First-principles data

With r2SCAN+rVV10, we obtain for C19H14NP (P-1) a distance to the convex hull of 214 meV/atom, a cohesive energy of 5.30 eV per atom and a ρ of 1.34 g/cc.
Calculations on C16H12ClFO3S (P-1, no. 2) with r2SCAN+rVV10 yield a distance to the convex hull of 252 meV/atom, a cohesive energy of 5.08 eV per atom and a ρ of 1.62 g/cc.
With DFT (r2SCAN), we obtain for BaIr4Se8 (C2/m) a distance to the convex hull of 0.0 meV/atom, a cohesive energy of 4.61 eV per atom, a ρ of 9.16 g/cc and a spin-orbit-corrected formation energy per atom of -0.701 eV per atom.
Calculations on LiRh(IO3)4 (P-1) with r2SCAN+rVV10 yield a distance to the convex hull of 0.0 meV/atom, a cohesive energy of 3.26 eV per atom, a ρ of 5.36 g/cc and a spin-orbit-corrected formation energy per atom of -0.610 eV per atom.
With r2SCAN+rVV10, we obtain for VTl3Se2S2 (Fmm2, no. 42) a distance to the convex hull of 0.0 meV/atom, a cohesive energy of 3.62 eV per atom, a ρ of 6.65 g/cc and a spin-orbit-corrected formation energy per atom of -0.625 eV per atom.
Calculations on UCe2Rb3Te6 (C2/m, no. 12) with r2SCAN+rVV10 yield a distance to the convex hull of 0.0 meV/atom, a cohesive energy of 4.21 eV per atom and a ρ of 5.39 g/cc.
With r2SCAN+rVV10, we obtain for Yb2Te5O13 (P-1) (remark: One compound that might be among its lowest competing phases, Yb3Te4O11 (structure by analogy, space group P-1, with 36 atoms in its primitive cell), went uncalculated, so the energy above the hull may be too low) a distance to the convex hull of 1 meV/atom.
Calculations on W2CrO6 (P3, no. 143) with r2SCAN+U yield a distance to the convex hull of 40 meV/atom and a ρ of 8.74 g/cc.
Calculations on C6H21BN3P (Cc, no. 9) with r2SCAN+rVV10 yield a distance to the convex hull of 189 meV/atom, a cohesive energy of 3.90 eV per atom and a ρ of 1.14 g/cc.
Calculations on V2NpPoO8 (Imm2, no. 44) with DFT (r2SCAN) (remark: One compound that might be among its lowest competing phases, V2Po4O9 (structure by analogy, space group Pnma, with 120 atoms in its primitive cell), went uncalculated, so the energy above the hull may be too low) yield a distance to the convex hull of 74 meV/atom.
With r2SCAN+rVV10, we obtain for VK3Te2Se2 (Fmm2, no. 42) a distance to the convex hull of 50 meV/atom, a cohesive energy of 3.32 eV per atom, a ρ of 3.56 g/cc and a spin-orbit-corrected formation energy per atom of -1.051 eV per atom.
With DFT (r2SCAN), we obtain for spinel Ga2CdO4 (Fd-3m, no. 227) a distance to the convex hull of 0.0 meV/atom, a cohesive energy of 4.45 eV per atom and a ρ of 6.57 g/cc. As measured, Ga2CdO4 (Fd-3m) has a density of 6.62 g/cm³ (spinel, X-ray density).
Calculations on FrH2AsO4 (Fdd2, no. 43) with DFT (r2SCAN) yield a distance to the convex hull of 0.0 meV/atom, a ρ of 4.52 g/cc and a spin-orbit-corrected formation energy per atom of -1.447 eV per atom.
With DFT (r2SCAN), we obtain for GdBaLiS3 (C2/m, no. 12) a distance to the convex hull of 16 meV/atom, a cohesive energy of 4.96 eV per atom and a ρ of 4.46 g/cc.
With r2SCAN+rVV10, we obtain for CaSc2Te4 (Imma) a distance to the convex hull of 27 meV/atom, a cohesive energy of 4.50 eV per atom, a ρ of 4.91 g/cc and a spin-orbit-corrected formation energy per atom of -1.544 eV per atom.